Calculated properties

[WC] tetragonal barium palladium silicide BaPdSi3 in I4mm, tetragonal: cell volume = 195.3 Å³, number of atoms in the cell = 10, volume per atom = 19.53 Å³
[MACE-MPA-0 (machine-learned potential)] Ni6MoSi6 in P6/mmm: cell volume V = 152.5 Å³, number of atoms in the cell = 13